Simulation summary

Calculations on Ge2O7Ra2Zn [P-42_1m, tetragonal] with r2SCAN meta-GGA yield an E above hull of 0.0 meV/atom, an atomisation energy per atom of 4.99 eV atom⁻¹, a crystal density of 6.29 g/cm3 and a formation energy with SOC of -2.319 eV atom⁻¹.
Calculations on perovskite O3PrSc with r2SCAN meta-GGA (remark: 4f levels left out) yield an E above hull of 0.0 meV/atom and a crystal density of 5.91 g/cm3. When O3PrSc (Pnma) is measured, the density is 5.965 g/cm³ (perovskite, from unit-cell volume).